[r2SCAN+rVV10 shifted to the HSE06 gap] C11H16N4O2S (P-1, #2): direct absorption onset at α = 1 μm⁻¹ = 4.12 eV, calculated onset energy in excess of the band gap Eg = 0.00 eV, direct absorption onset at α = 10 μm⁻¹ = 4.15 eV, optical absorption coefficient for vertical transitions at a wavelength of 589 nm = 0.00 per μm, ideal solar cell efficiency for a 0.5 μm thick absorber with direct absorption only = 0.0 %
[r2SCAN shifted to the HSE06 gap] LiNbO3 (P21/c, #14): direct absorption onset at α = 1 μm⁻¹ = 4.95 eV, calculated onset energy in excess of the band gap Eg = 0.06 eV, direct absorption onset at α = 10 μm⁻¹ = 5.12 eV, optical absorption coefficient for vertical transitions at a wavelength of 589 nm = 0.00 per μm, ideal solar cell efficiency for a 0.5 μm thick absorber with direct absorption only = 0.0 %